According to r2SCAN meta-GGA, orthorhombic Mn$_{2}$NbTi$_{2}$ [Cmcm] has a mean Bader charge (Ti) of 0.95 e, a mean Bader charge (Nb) of 0.35 e and a mean Bader charge (Mn) of -1.12 e.
According to r2SCAN meta-GGA, phase III thallium(I) nitrate has a mean Bader charge (Tl) of 0.88 e, a mean Bader charge (N) of 0.89 e and a mean Bader charge (O) of -0.59 e.
According to r2SCAN meta-GGA, Y3TaO7 [Cmcm] has a mean Bader charge (Y) of 2.26 e, a mean Bader charge (Ta) of 3.04 e and a mean Bader charge (O) of -1.40 e.
At the r2SCAN+rVV10 level, hexagonal AgRbSe [P$\bar{6}$m2] shows a mean Bader charge (Rb) of 0.78 e, a mean Bader charge (Ag) of 0.13 e and a mean Bader charge (Se) of -0.91 e.
At the r2SCAN meta-GGA level, Mg2Ir2B [Cmmm] shows a mean Bader charge (Mg) of 1.61 e, a mean Bader charge (Ir) of -1.58 e and a mean Bader charge (B) of -0.06 e.
According to r2SCAN meta-GGA, tetragonal CaGa$_{3}$Ni [I4mm] has a mean Bader charge (Ca) of 1.39 e, a mean Bader charge (Ni) of -0.72 e and a mean Bader charge (Ga) of -0.22 e.
According to r2SCAN meta-GGA, orthorhombic Al$_{9}$Ba$_{3}$Pd$_{2}$ [Immm] has a mean Bader charge (Ba) of 1.13 e, a mean Bader charge (Pd) of -2.72 e and a mean Bader charge (Al) of 0.23 e.
According to r2SCAN+rVV10, monoclinic AgLiTe$_{4}$Y$_{2}$ [P2/m] has a mean Bader charge (Li) of 0.91 e, a mean Bader charge (Ag) of 0.32 e, a mean Bader charge (Y) of 1.86 e and a mean Bader charge (Te) of -1.24 e.